According to DFT (PBE), trilithium antimonide (Li₃Sb) (Fm3̄m, #225) (uniaxial [110] strain of +1.6%, laterally clamped) (remark: doubtful) has an average electron effective mass of 0.37 mₑ.
According to r2SCAN meta-GGA, ordered Hf₀.₅Ti₀.₅Ir₃ (P4/mmm, #123) has a net magnetization of 0.00 μB per atom.
According to r²SCAN+rVV10, Na₂Hf(OH)₆ (R3̄, #148) has a formation energy from the elements of -1.80 eV/atom.
According to rSCAN, cubic perovskite CsCdF3 (Pm-3m) (+1% biaxial strain in the (001) plane) has a calculated direct band gap of 5.263 eV.
According to DFT (PBE), BeP2N4 (Fd-3m) has a modulus of rigidity (G) of 249 GPa and a Young modulus of 569 GPa.
According to DFT (PBE), CaZn₃O₄ (P4̄3m, #215) has a harmonic average of the effective mass of holes over crystal directions of 0.909 mₑ.
According to PBEsol on HSE06 bands+SOC, rhombohedral tetraaluminium tricarbide (+2.4% uniaxial strain parallel to [0001]) has a directionally averaged electron mobility at 300 K of 322.2 cm² V⁻¹ s⁻¹, a longitudinal electron mobility (parallel to stress, 300 K) of 252.2 cm² V⁻¹ s⁻¹, an electron mobility μe at 300 K averaged over directions normal to the stress axis of 357.2 cm² V⁻¹ s⁻¹, a hole mobility μh at 300 K (averaged over directions) of 24.37 cm² V⁻¹ s⁻¹, a hole mobility along the stress direction at 300 K of 10.08 cm² V⁻¹ s⁻¹ and a 300 K mobility of holes averaged over directions perpendicular to the stress of 31.52 cm² V⁻¹ s⁻¹.
At the r²SCAN+rVV10 level, Ca2VN3 (P-1) shows a formation energy from the elements of -1.39 eV/atom.
At the r2SCAN meta-GGA level, scheelite-type rubidium pertechnetate (I4₁/a, #88) shows an ε∞ (r2SCAN) of 2.63.
At the r2SCAN meta-GGA level, Gd₂CoGe₂ (C2/m, #12) shows a theoretical density of 8.46 g cm⁻³, an energy relative to competing phases of -5 meV atom⁻¹, an E_coh per atom of 4.84 eV/atom and a density of states at the Fermi level of 0.54 per eV per atom.
According to PET-OMAD-S (machine-learned potential), hafnium oxysulfide (HfOS) (P2₁3, #198) has a polycrystalline longitudinal sound velocity of 5.094 km s⁻¹, a vt (polycrystal) of 2.606 km s⁻¹ and a θD^el of 353.4 K.
At the DFT (PBEsol) level, ScGaAl₂N₄ (Cm, #8) (-1.5% uniaxial strain parallel to [010]) shows a harmonic average of the effective mass of holes over crystal directions of 1.251 mₑ, a strain energy per atom of 2.138 meV atom⁻¹ and a uniaxial stress (tension positive) of -3.879 GPa.